PBEsol run on NbAlN2 [P3m1] finished: volume of the unit cell (4 atoms) = 47.46 Å³
r2SCAN run on La2Co2SnSi [P4mm] finished: volume of the unit cell = 134.8 Å³, number of atoms in the cell = 6
BLYP run on YCu2 [Imma] finished: volume of the unit cell (12 atoms) = 232.8 Å³
PBEsol run on Y3Pd3CdPb2 [Amm2] finished: volume of the unit cell = 387.2 Å³, number of formula units Z = 2
r2SCAN run on CeHf2N4 [Pnma] finished: volume of the unit cell (28 atoms) = 357.8 Å³
RPBE run on monoclinic KYbW2O8 finished: volume of the unit cell = 683.5 Å³, number of atoms in the cell = 48, volume per atom = 14.24 Å³
r2SCAN run on Lu2NiIrAl4 [Amm2] finished: volume of the unit cell = 280.2 Å³, number of atoms in the cell = 16
r2SCAN+D3(BJ)-ATM run on Hf3BN [R3m] finished: volume of the unit cell (hexagonal axes) = 224.8 Å³, number of atoms in the cell = 15, volume per atom = 14.99 Å³
rVV10 run on C14H14N4O6 [P-1] finished: volume of the unit cell (Z = 1) = 334.6 Å³, volume per atom = 8.805 Å³
WC run on BaPbZr2O6 [Amm2] finished: volume of the unit cell = 292.1 Å³, number of atoms in the cell = 20
PBEsol run on Sn2GeSiO8 [P-1] finished: volume of the unit cell = 123.5 Å³, number of atoms in the cell = 12
r2SCAN+rVV10 run on GeSiTe3 [R-3] finished: volume of the unit cell (hexagonal axes) = 870.9 Å³, number of atoms in the cell = 30, volume per atom = 29.03 Å³
PBEsol run on HfZrSn2Se8 [I-4m2] finished: volume of the unit cell (24 atoms) = 648.9 Å³
PET-MAD-S 1.6+D3(BJ) (machine-learned potential) run on SnSiC2 [R3m] finished: volume of the unit cell (hexagonal axes, 12 atoms) = 156.6 Å³
PBE run on LaPt2Si [Cmcm] finished: volume of the unit cell = 324.0 Å³, number of atoms in the cell = 16
PET-OMAD-S (machine-learned potential) run on In5As2Sb3 [R3m] finished: volume of the unit cell (hexagonal axes) = 960.4 Å³, number of formula units Z = 3
r2SCAN run on Fe3Ni3B2 [P2_1] finished: volume of the unit cell = 153.9 Å³, number of atoms in the cell = 16
HSE06 run on Ti2Al [P6_3/mmc] finished: volume of the unit cell (6 atoms) = 97.91 Å³
PBE0 run on BaGa2Si2O8 [C2/c] finished: volume of the unit cell = 1545 Å³, number of atoms in the cell = 104, volume per atom = 14.86 Å³
LDA run on CoGaGe [F-43m] finished: volume of the unit cell = 169.3 Å³, number of atoms in the cell = 12
rev-vdW-DF2 run on W3MoSe4Te4 [Pm] finished: volume of the unit cell = 278.5 Å³, number of atoms in the cell = 12
HSE03 run on ScCo2Al [Fm-3m] (remark: doubtful: the run may have ended in a false, metastable or unconverged electronic or spin state) finished: volume of the unit cell (16 atoms) = 206.4 Å³, volume per atom = 12.90 Å³
PBE+D3(BJ) run on ZnTe [F-43m] finished: volume of the unit cell = 225.8 Å³, number of formula units Z = 4
r2SCAN run on YLuCl3F3 [Fmm2] finished: volume of the unit cell (32 atoms) = 849.8 Å³